formula  symmetry  functional  calculated Eg [eV]
TiSiC₂  #156  rev-vdW-DF2  1.17